- Hf2TiO6 (P42/mnm), at T = 600 K: DFT (r2SCAN) upper cut-off frequency enclosing 50% of the integrated spectral thermal conductivity κ(ω) for 100 nm grains 88 cm-1, upper cut-off frequency enclosing 90% of the integrated spectral thermal conductivity κ(ω) for 100 nm grains 301 cm-1
- Na2BaAs4 (C2/c): r2SCAN+rVV10 average QTAIM atomic volume of Na 10.0 Å³, average QTAIM atomic volume of Ba 29.7 Å³, average QTAIM atomic volume of As 33.6 Å³
- CeRh2P2 (P4/nmm): DFT (r2SCAN) P 3p PDOS per atom integrated over occupied states 3.4, mean energy of the filled phosphorus 3p states measured from the Fermi level -4.63 eV
- CaLa3Ir (C2): DFT (r2SCAN) net spin moment with SOC 0.37 μB per formula unit
- CaRu2Ge2 (I4/mmm): DFT (r2SCAN) Ca-projected ⟨ω_ph⟩ 149 cm-1, Ru-projected ⟨ω_ph⟩ 182 cm-1, Ge-projected ⟨ω_ph⟩ 203 cm-1
- CoAl(BO3)2 (P21/c): DD-r2SCANH DD-r2SCANH minimum direct gap minus fundamental gap 0.14 eV
- Pb2TiVO6 (Pmm2): r2SCAN+U volume per atom 13 Å³ per atom
- PbFCl-type NdSF, point defect Cl_S, under the most favorable growth conditions for the defect: r2SCAN with HSE06 band edges (remark: further charges may be stable; Its formation energy is below zero at every Fermi level, so either the crystal takes up this defect in bulk, or a competing phase that would limit it isn't listed) ΔH_f (E_F = E_VBM + E_g/2) -1.43 eV
- C4H4Mo2N2O6 (Pbca): r2SCAN+rVV10 energy above the ground-state hull 180 meV/atom, E_coh 5.30 eV atom⁻¹, ρ 3.11 g/cc
- Y2RuAu (P4/mmm): DFT (r2SCAN) volume per atom 21 Å³ per atom
- BiAsTe (C2/m), at 1 GPa: r2SCAN+D3(BJ) (remark: without LO-TO splitting) highest-frequency Γ mode without LO–TO splitting 225 cm-1
- 6H-plumbous iodide (P3m1): r2SCAN+rVV10 Bader partial charge averaged over Pb sites 1.00 e, Bader partial charge averaged over I sites -0.50 e
- Y3RuO7 (C2221), Ir substituting for Ru, 1 in 4: DFT (PBEsol) (remark: not the ground state; doubtful: the cells may be in different spin or electronic states, so their differences needn't come from the stated change) net magnetic moment of the simulation cell (spin only) 7 Bohr magnetons
- AlB2-type U2Ti: DFT (r2SCAN) optical dielectric constant (real part, 633 nm) -4.2, imaginary part of the dielectric constant at a wavelength of 633 nm 44
- LaPdSi (P-6m2): MACE-MPA-0 (machine-learned potential) volume per atom 23 Å³ per atom
- La3CoAl3Sn2 (P-62m): DFT (r2SCAN) Bader partial charge averaged over La sites 1.32 e, Bader partial charge averaged over Co sites -1.30 e, Bader partial charge averaged over Al sites 0.13 e, Bader partial charge averaged over Sn sites -1.52 e
- SrMgCoF6 (P-31c): r2SCAN+U volume per atom 14 Å³ per atom
- Ca2GeSi2 (C2/m): DFT (r2SCAN) spectral reflectance R(λ) at 450 nm 42 %, spectral reflectance R(λ) at 550 nm 39 %, spectral reflectance R(λ) at 633 nm 42 %, spectral reflectance R(λ) at 650 nm 43 %
- Fe2OF3 (Cmcm): r2SCAN+U onset of opposite-spin states below the top of the valence band 1.34 eV, spin splitting between the conduction band edges 2.55 eV
- EuTa2N4 (Cmcm): DFT (r2SCAN) computed energy band gap 0.0 eV
- Mg6Pd (Cmcm): DFT (r2SCAN) density of electronic states at ε_F 0.35 per eV per atom
- Cs3HfF7 (Cm): DFT (r2SCAN) energy above the ground-state hull 4 meV/atom, E_coh 4.88 eV atom⁻¹, ρ 5.05 g/cc, ΔH_f (incl. SOC) -3.556 eV atom⁻¹
- ordered In2.5Ga0.5Te4 (I-4): hybrid DFT (HSE06) density of states within about 0.4 eV of the Fermi energy 0.255 states/eV per atom
- SrPuO4 (C2/m): r2SCAN+U principal EFG component V_zz at the Sr site -3.75 ×10²¹ V/m², strontium electric field gradient (EFG) asymmetry parameter 0.49, Sr quadrupolar coupling constant C_Q (absolute value) 27.7 MHz, max. NQR freq. (Sr) 4.52 MHz
- Mn12W2CrFe (Imm2): DFT (PBEsol) ΔH_f 0.1 eV atom⁻¹
- Ta2NbRu6Pt3 (C2/m), at 4 GPa: HSEsol volume per atom 14 Å³ per atom
- P (elemental phosphorus) (Pm): r2SCAN+rVV10 shifted to the HSE06 gap b-axis refractive index at 589 nm 2.71, index of refraction at 589 nm for light polarized 13° from the c-axis 3.67, refractive index at 589 nm in a direction 27° from the a axis 3.94 [measured: P (phase not stated): refractive index = 2.72 (at 589 nm, in the basal plane, uniaxial form)]
- Ba2MgF6 (I4/mmm), -0.75% biaxial strain in the (001) plane: PET-MAD-S 1.6+D3(BJ) (machine-learned potential) volume per atom 14 Å³ per atom
- Tl4SrZn3F12 (Im-3m): DFT (r2SCAN) electron effective mass for density of states calculations 0.56 m_0, CB effective density of states at 300 K 1e+19 cm⁻³, energy offset of the second conduction band from the first 0.15 eV, hole eff. mass 3.4 m_0, density of states effective mass of holes 12 m_0, N_v at 300 K 1.1e+21 cm⁻³
- Mg2AuGaSe4 (I-42m): r2SCAN+rVV10 first-order pressure coefficient of the electronic gap 67.3 meV/GPa, computed bandgap volume deformation potential α_V -3.95 eV, computed derivative of the smallest direct gap with respect to ln V -3.95 eV, bulk modulus 58.7 GPa
- BaAl2SiS6 (P1): DFT (r2SCAN) energy above the ground-state hull 0.0 meV/atom, E_coh 4.60 eV atom⁻¹, ρ 2.95 g/cc
- Te2O3F2 (P-1), point defect O_i: r2SCAN+rVV10 with HSE06 band edges (2+/0) charge transition level above the VBM 1.47 eV, (2+/0) charge transition level below the CBM 3.19 eV